DFT results

Ca2MnNb2O8 (C2/c) by r2SCAN+U => unit cell volume (Z = 4) 654.2 Å³
AgNiBr<sub>3</sub> (#148) by r2SCAN+rVV10 => volume of the conventional unit cell (hexagonal axes, Z = 6) 710.4 Å³
rhombohedral AlO3Ti (R-3, No. 148) by SOGGA => unit cell volume (hexagonal axes) 283.5 Å³, number of atoms in the cell 30
PdCrO2 (R-3m) by r2SCAN+rVV10 => unit cell volume (hexagonal axes, 12 atoms) 132.5 Å³, volume per atom 11.04 Å³
tetragonal AuCdNNi2 (P4/mmm, No. 123) by PBEsol => volume of the unit cell (5 atoms) 64.48 Å³
LuIn<sub>2</sub>Al (#123) by PBEsol => volume of the unit cell (Z = 1) 85.71 Å³
SrPd<sub>2</sub>SiP (#107) by PBEsol => unit cell volume (10 atoms) 175.0 Å³
CaTaNi<sub>4</sub>Pd<sub>2</sub> (#115) by r²SCAN => cell volume V (8 atoms) 112.1 Å³
VCo<sub>3</sub> (#194) by r2SCAN+D4 => unit-cell volume 258.2 Å³, number of atoms in the cell 24
MgLaAg2 (P63/mmc) by r²SCAN => unit-cell volume (Z = 2) 192.3 Å³
MgTe (#160) by PET-OMat-S (machine-learned potential) => unit-cell volume (hexagonal axes, Z = 9) 621.4 Å³, volume per atom 34.52 Å³
Ti<sub>3</sub>Co<sub>2</sub>Li<sub>3</sub> (#189) by PBEsol => unit-cell volume (8 atoms) 113.5 Å³, volume per atom 14.19 Å³
Gd<sub>2</sub>Rh<sub>2</sub>Cd (#71) by r²SCAN => volume of the conventional unit cell (Z = 2) 213.9 Å³, volume per atom 21.39 Å³
SnSiS<sub>4</sub> (#115) by LDA => unit cell volume 130.4 Å³, number of formula units Z 1
Sr<sub>3</sub>Au<sub>4</sub>In<sub>4</sub> (#71) by r²SCAN => volume of the conventional unit cell (22 atoms) 561.4 Å³
rocksalt LaAs by PBEsol => conventional cell volume 228.0 Å³, number of formula units Z 4
CuScS<sub>2</sub> (#122) by HSEsol => unit cell volume (16 atoms) 329.3 Å³, volume per atom 20.58 Å³
Cu<sub>2</sub>InAlTe<sub>2</sub>Se<sub>2</sub> (#5) by r2SCAN+rVV10 => volume of the unit cell 408.3 Å³, number of formula units Z 2
CdAlS<sub>2</sub>Cl (#10) by r²SCAN => conventional cell volume 114.5 Å³, number of formula units Z 1
AgZn<sub>3</sub>BS<sub>5</sub> (#1) by r2SCANh => unit cell volume (10 atoms) 182.6 Å³, volume per atom 18.26 Å³
MnCu<sub>7</sub> (#139) by r²SCAN => unit cell volume 189.9 Å³, number of formula units Z 2
Co2VGeSi2 (P4/mmm) by MACE-MPA-0 (machine-learned potential) => unit-cell volume 69.89 Å³, number of atoms in the cell 6
Ta<sub>2</sub>Mo<sub>5</sub> (#166) by PET-OMat-S (machine-learned potential) => volume of the unit cell (hexagonal axes) 344.3 Å³, number of atoms in the cell 21
Pd20AgAu3 (I4/mmm) by PET-OMat-S (machine-learned potential) => unit-cell volume 754.8 Å³, number of atoms in the cell 48